With r2SCAN, we obtain for tetragonal RuMnNb<sub>2</sub> (space group #123) a Re ε<sub>r</sub> at 633 nm wavelength of 17 and an imaginary part of the dielectric constant at a wavelength of 633 nm of 32.